DFT results

When a Mg2GeSiN4(011) slab (space group Pc) is calculated with r²SCAN (remark: may be polar), the surface energy is 2.16 J/m^2.
When the 193Ir Mössbauer spectrum of NaIrCdH6 (space group F-43m) is calculated with r²SCAN, the Ir Mössbauer isomer shift with respect to iridium metal is 0.38 mm/s and the iridium quadrupole splitting Δ is 0.00 mm/s.
When Zr4ZnN2S (space group P-6m2) is calculated with r²SCAN, the Fermi-level DOS projected onto Zn 3d orbitals (per eV per Zn atom) is 0.011, the Fermi-level DOS projected onto Zr 4d orbitals (per eV per Zr atom) is 0.51, the Fermi-level DOS projected onto N 2p orbitals (per eV per N atom) is 0.052 and the Fermi-level DOS projected onto S 3p orbitals (per eV per S atom) is 0.063.
When In2MgSe2S2 (space group R-3m) is calculated with r2SCAN and r2SCAN+rVV10, the high-frequency dielectric constant ε_∞ is 5.78, the ε_ion is 4.45, the n is 2.40, the optical birefringence is 0.018, the below-bandgap Fresnel reflectance is 0.170 and the electronic contribution to the polarizability is 26.2 Å³ per formula unit.
When MnLi2Cl4 (space group I-4) is calculated with sX-LDA, the effective mass of electrons is 0.45 mₑ.
We ran HSE06+SOC on valence-band holes in Se (space group C2221) and found that its thermopower at 600 K for a doping level of 1e+18 cm⁻³ is 704 μV/K, its thermopower at 600 K for a doping level of 1e+19 cm⁻³ is 507 μV/K, its thermopower at 600 K for a doping level of 1e+20 cm⁻³ is 319 μV/K and its thermopower at 600 K for a doping level of 1e+21 cm⁻³ is 160 μV/K.
We ran r²SCAN on HfNi3Zn9 (space group C2/m) and found that its formation energy is -0.23 eV atom⁻¹.
When WNb3Te7Se (space group R3m) is calculated with HSE06, the largest magnitude of the magnetisation integrated over one Nb-centred atomic sphere is 0.67 Bohr magnetons.
When Nb2AgLaO7 (space group I-4m2) is calculated with r²SCAN, the energy above the convex hull is 54 meV per atom, the cohesion energy is 6.36 eV atom⁻¹ and the D_calc is 5.58 g cm⁻³.
We ran r²SCAN on NiIr5S8 (space group F-43m) and found that its formation energy is -0.41 eV atom⁻¹.
When the CrTa/ZrO2 interface is calculated with r2SCAN with HSE06 band edges (remark: a learned potential made the glass; doubtful), the hole injection barrier is 3.94 eV.
We ran PBEsol on the (11-20) surface of PrAlH6 (space group R-3m) (6.3 Å film) and found that its maximum local spin moment is 1.842 Bohr magnetons.
When MgAlO5P (space group P21/c) is calculated with HSE06, the theoretical bandgap energy is 7.03 eV.
We ran r²SCAN on InRuSc4 (space group C2/c) and found that its electron occupation of the 5p subshell per indium atom is 2.9 and its centroid of the occupied In 5p PDOS (E_F = 0) is -1.85 eV.
We ran HSE06+SOC on valence-band holes in Y3LaS6 (space group P21/m) and found that its thermopower at 300 K for a doping level of 1e+18 cm⁻³ is 464 μV/K, its thermopower at 300 K for a doping level of 1e+19 cm⁻³ is 270 μV/K, its thermopower at 300 K for a doping level of 1e+20 cm⁻³ is 102 μV/K and its thermopower at 300 K for a doping level of 1e+21 cm⁻³ is 4 μV/K.
We ran r2SCAN+rVV10 with HSE06 band edges on a film of BaSiF6(11-20) (R-3m) on Ca4Bi2O(001) (I4/mmm) and found that its hole barrier from BaSiF6 into Ca4Bi2O is -7.84 eV and its electron barrier from Ca4Bi2O into BaSiF6 is 1.55 eV.